{"compound": "Sc6AsSe5", "space_group": "C2/m, No. 12", "method": "DFT (r2SCAN)", "wavelength (dip in reflectance) [nm]": 510, "reflectance (dip in reflectance) [%]": 7}
{"compound": "BaIn5 intermetallic", "space_group": "Cmmm, No. 65", "method": "DFT (r2SCAN)", "wavelength (dip in reflectance) [nm]": 440, "reflectance (dip in reflectance) [%]": 70}
{"compound": "CaNi3Al2 intermetallic", "space_group": "P6/mmm, No. 191", "method": "DFT (r2SCAN)", "wavelength (dip in reflectance) [nm]": 410, "reflectance (dip in reflectance) [%]": 35}
{"compound": "Sr3BiS4", "space_group": "I4/mmm", "method": "r2SCAN+rVV10", "wavelength (dip in reflectance) [nm]": 510, "reflectance (dip in reflectance) [%]": 8}
{"compound": "MgZr4Co5 intermetallic", "space_group": "P4/mmm, No. 123", "method": "DFT (r2SCAN)", "wavelength (dip in reflectance) [nm]": 690, "reflectance (dip in reflectance) [%]": 48}
{"compound": "SrLaY2S4 (strontium lanthanum yttrium sulfide)", "space_group": "P2/m, No. 10", "method": "DFT (r2SCAN)", "wavelength (dip in reflectance) [nm]": 410, "reflectance (dip in reflectance) [%]": 3}
{"compound": "Pr6Pd13Cd4", "space_group": "Im-3m", "method": "DFT (r2SCAN)", "wavelength (dip in reflectance) [nm]": 410, "reflectance (dip in reflectance) [%]": 45}
{"compound": "In6SnBi4 intermetallic", "space_group": "P-6m2, No. 187", "method": "r2SCAN+rVV10", "wavelength (dip in reflectance) [nm]": 610, "reflectance (dip in reflectance) [%]": 73}